Computed values

- amorphous Sn78Al22 oxide: r²SCAN+rVV10 (remark: a learned potential made the glass) ion-clamped dielectric constant 4.02, static relative permittivity 15.9
- Mg2Cd5STe6 in Cm: PBE0-1/3 calculated minimum direct band gap 2.916 eV
- ZnGeSe2 in P3m1: r²SCAN and r²SCAN+rVV10 (remark: signs depend on the cell's orientation) r51 (electronic contribution) 2.30 pm/V, r33 (electronic contribution) 4.15 pm/V, r22 (electronic contribution) -1.88 pm/V, r13 (electronic contribution) 1.98 pm/V
- zirconium lead carbide (Zr2Pb2C) in P-3m1: DFT-r2SCAN mass per unit volume 8.92 g/cc, ΔE vs. competing phases 137 meV/atom, E_coh per atom 5.43 eV per atom, Fermi-level density of states 0.77 per eV per atom
- AuO2F6 in P-1: rVV10 net magnetic moment μ 0.11 μB per atom
- Mg2SiO4 in Fd-3m, +2% biaxial strain in the (110) plane: SCAN+rVV10 calculated band-gap energy 5.53 eV [measured: unstrained Mg2SiO4 (forsterite, Pnma): band gap 8.7 eV (300 K, normal-incidence specular reflectance)]
- yttrium copper lead sulfide (YCuPbS3) in Pnma, Sn substituting for Pb, 1/8 substitution: vdW-DF-cx (remark: doubtful: it includes the strain energy of another functional's geometry) substitutional energy 0.36 eV
- C8H5NO2 in P-1: r²SCAN+rVV10 rigidity modulus 6.0 GPa, Young modulus 16.0 GPa, Poisson ratio (ν) 0.33, mass per unit volume 1.55 g/cc, K 13.8 GPa, universal anisotropy index (5G_V/GR + KV/KR − 6) 5.7
- AlSbAs2 in Cm: DFT-r2SCAN lowest optical phonon frequency at Γ (imaginary shown as negative) 81.94 cm⁻¹
- tetragonal CoPt(001)/cubic YPd3(100): r²SCAN+rVV10 work of separation 3.94 J/m², minimum distance across the interface d_min 2.49 Å, contact potential -0.264 eV
- ScRu2Ga intermetallic in P4/mmm: DFT-r2SCAN saturation magnetization 0.069 T, spin polarization P at the Fermi energy -23 %
- Sr2Au3Ga4Bi intermetallic in P-4m2: DFT-r2SCAN mass per unit volume 9.12 g/cc
- potassium silver sulfide (K3AgS2) in R-3c: r²SCAN+rVV10 electron DOS mass mde 0.49 m_0, conduction band effective density of states Nc at room temperature 8.5e+18 cm^-3, splitting between the lowest and second-lowest conduction bands 1.00 eV, effective mass of a hole (m*h) 8.2 m_0, effective hole mass for density of states calculations 15 m_0, valence band effective density of states Nv at room temperature 1.4e+21 cm^-3
- Li4TaNb3O12 in R3, (01-12) surface, ending in half a plane of O over 2 Li, 2 O and 2 Nb and, on the other side, ending in half a plane of O over 2 O and TaNb: DFT-r2SCAN average surface formation energy 1.48 J/m², mean tensile surface stress τ (in-plane average) -1.1 N/m
- MoCr4Ir intermetallic in F-43m: DFT-r2SCAN 11 component of the elastic stiffness tensor in Voigt notation 340 GPa, 12 component of the elastic stiffness tensor in Voigt notation 214 GPa, 44 component of the elastic stiffness tensor in Voigt notation 141 GPa
- strontium tin arsenide (Sr5Sn2As6) in Pbam: r²SCAN+rVV10 mean on-site interatomic force constant (IFC) for Sr 67 N/m, mean on-site interatomic force constant (IFC) for Sn 148 N/m, mean on-site interatomic force constant (IFC) for As 94 N/m
- Na4MgSi2Se6 in C2: DFT-r2SCAN mean phonon frequency ⟨ω⟩ for Na atoms 140 cm⁻¹, mean phonon frequency ⟨ω⟩ for Mg atoms 185 cm⁻¹, mean phonon frequency ⟨ω⟩ for Si atoms 370 cm⁻¹, mean phonon frequency ⟨ω⟩ for Se atoms 130 cm⁻¹
- InTeS in P2_1/c, CB electrons: HSE06+SOC max. power factor/τ (Seebeck magnitude ≥ 100 μV/K, T = 300 K) 5.0 ×10¹⁰ W/(m K² s)
- La2TiZnTa2O2 in P-4m2: DFT-HSE06 (remark: doubtful: the cell is unstable against strain in DFT) C11 58.91 GPa, C12 99.55 GPa, C13 53.15 GPa, C33 88.98 GPa, C44 20.70 GPa
- scandium cobalt ruthenium silicide (ScCoRuSi2) in I-4m2: DFT-r2SCAN first-neighbor distance r(Co–Si) 2.29 Å, first-neighbor distance r(Ru–Si) 2.29 Å, first-neighbor distance r(Sc–Si) 3.02 Å
- BaLaZnRuO6 in I-4: DFT-HSE06 calculated band-gap energy 2.63 eV
- gold gallium selenide (AuGaSe2) in I-42m, (101)-oriented surface, d_slab = 5.1 Å: HISS calculated minimum direct band gap 3.046 eV
- silver niobium oxide (AgNb2O6) in P2_1/c: DFT-HSE06 magnitude of the largest Ag magnetic moment within atomic spheres 0.51 Bohr magnetons
- platinum zinc germanide (PtZn2Ge) in P6_3/mmc, under biaxial strain of -3% in the (0001) plane: DFT-PBEsol D(E) averaged from about 0.2 eV below to about 0.2 eV above EF 0.212 states/eV per atom, elastic strain energy 32.70 meV/atom, mean in-plane normal stress in the tension-positive convention -11.65 GPa